Computed values

Q: What does PBEsol give for In2Al5GaAs5N3 (space group Pm)?
A: The unit cell volume (16 atoms) is 293.6 Å³ and the volume per atom is 18.35 Å³.

Q: What does PBE give for Pb2ZrTiO6 (space group I4mm)?
A: The volume of the conventional unit cell is 291.4 Å³ and the number of atoms in the cell is 20.

Q: What does PET-MAD-S 1.6 (machine-learned potential) give for YBCO (YBa2Cu3O7)?
A: The conventional cell volume (Z = 1) is 172.1 Å³.

Task: estimate the PBEsol result for AuAl (space group Pm-3m).
Answer: volume of the unit cell 32.29 Å³ and number of atoms in the cell 2

Task: estimate the r2SCAN result for LiCuGa2S4 (space group I-42m).
Answer: unit cell volume 304.6 Å³ and number of formula units Z 2

Q: What does r2SCAN+U give for FeAlO3 (space group R3c)?
A: The unit cell volume (hexagonal axes, Z = 6) is 278.1 Å³.

Task: estimate the PBEsol result for fcc La (space group Fm-3m).
Answer: conventional cell volume 136.2 Å³ and number of atoms in the cell 4

Task: estimate the r2SCAN result for InAl5N4As2 (space group R3).
Answer: unit-cell volume (hexagonal axes, 36 atoms) 567.8 Å³

Task: estimate the r2SCAN result for SrPtP (space group P213).
Answer: unit cell volume 261.5 Å³ and number of atoms in the cell 12

Task: estimate the r2SCAN+rVV10 result for ZnBe4Te5 (space group I-4m2).
Answer: cell volume V 469.8 Å³, number of formula units Z 2 and volume per atom 23.49 Å³

Task: estimate the r2SCAN+rVV10 result for La4RuTe3 (space group P2/c).
Answer: volume of the conventional unit cell (Z = 2) 525.9 Å³

Q: What does r2SCAN give for Ag3Cu7 (space group P4/mmm)?
A: The unit cell volume is 132.1 Å³, the number of formula units Z is 1 and the volume per atom is 13.21 Å³.